First-principles data

r2SCAN run on Cl2 I1 La1 (P21/m) finished: unit cell volume = 243.5 Å³, number of atoms in the cell = 8
PBEsol run on La1 Ni1 Si1 Zn1 (R3m) finished: unit cell volume (hexagonal axes, 12 atoms) = 220.8 Å³
HSE06 run on Al2 As4 Hg1 Sn1 (I-42m) finished: unit cell volume (16 atoms) = 406.6 Å³
PET-OMAD-S (machine-learned potential) run on defect chalcopyrite ZnGa2Se4 finished: unit cell volume = 329.1 Å³, number of formula units Z = 2, volume per atom = 23.51 Å³